First-principles data

| formula | space group | system | theory | remark | result |
|---|---|---|---|---|---|
| Ca₂LaTaO₆ (calcium lanthanum tantalum oxide) | C2/m, #12 | - | DFT (r2SCAN) | - | calculated VBM–CBM gap 3.94 eV |
| Al₅As₃Se₃ | Pmm2, #25 | pressurized to 1.5 GPa | SCAN+rVV10 | doubtful | electron band mass 0.33 m_e |